Calculated properties

Formula  Space group  Functional  Result
Ti2Ge  I4/mcm  DFT (LDA)  unit cell volume 185.1 Å³; number of atoms in the cell 12
TaV5Si2  P-4m2  MS1  unit cell volume 108.1 Å³; number of atoms in the cell 8; volume per atom 13.52 Å³